First-principles data

DFT (r2SCAN) predicts that La2(SO4)3 (R-3c) has a number of 2p electrons per oxygen atom in filled states of 4.8 and a mean energy of the filled oxygen 2p states measured from the valence band edge of -2.44 eV. hybrid DFT (HSE06) gives Cl on S's site in AgCuS (Pnma) a (+/−) charge transition level above the VBM of 0.85 eV and a (+/−) charge transition level below the CBM of 0.37 eV.